Calculated properties

K2MnI3Cl3 [#42] was studied in r2SCAN, where its density equals 3.474 g/cm³, its mean nearest-neighbour (NN) spacing equals 2.734 Å, its unit-cell edge length a equals 10.35 Å, its unit-cell parameter b equals 10.62 Å, its c equals 10.79 Å and its average distance from Cl to the nearest atom equals 2.277 Å. Ti2MoSe2Te4 [P3m1] was studied in r2SCAN+rVV10, where its density equals 6.086 g/cm³, its mean nearest-neighbour (NN) spacing equals 2.701 Å, its unit-cell edge length a equals 3.577 Å, its c equals 21.17 Å and its average nearest-neighbor distance at the 6-coordinate Ti site equals 2.752 Å. Within r2SCAN+D4, the strontium vanadium selenide Sr3VSe5 [#62] is found to have a density of 4.70 g/cm³ and an E_compound − E_competing phases of 106 meV/atom. amorphous Si-Y-O-N (cation ratio Si:Y = 72:28, N/(N+O) = 0.6) was studied in r2SCAN+rVV10 (remark: a learned potential made the glass), where its density equals 3.593 g/cm³, its Young's modulus (Y) equals 148.538 GPa, its mean coordination of the cations equals 4.606, its avg. bond length equals 1.955 Å and its energy of formation equals -2.050 eV per atom. Within r2SCAN, ordered CdTe0.75S0.25 [#160] is found to have a density of 5.51 g/cm³, an E_compound − E_competing phases of 38 meV/atom and an energy of cohesion of 2.34 eV per atom. Li2Tl3AgIn6Se12 [#82] was studied in r2SCAN+rVV10, where its density equals 5.83 g/cm³, its E_compound − E_competing phases equals 95 meV/atom and its energy of cohesion equals 3.24 eV per atom. Within r2SCAN+rVV10, C49 titanium disilicide [#63] is found to have a density of 4.09 g/cm³, an E_compound − E_competing phases of -31 meV/atom, an energy of cohesion of 5.43 eV per atom and an electronic density of states at the Fermi level N(EF) of 0.24 per eV per atom. In experiments on it, the density is 3.9 g/cm³ (C49). ordered Y2Se0.5S2.5 [#8] was studied in r2SCAN, where its density equals 3.740 g/cm³, its mean nearest-neighbour (NN) spacing equals 2.730 Å, its unit-cell edge length a equals 6.932 Å, its unit-cell parameter b equals 11.90 Å, its c equals 6.842 Å and its conventional-cell β equals 110.6 deg.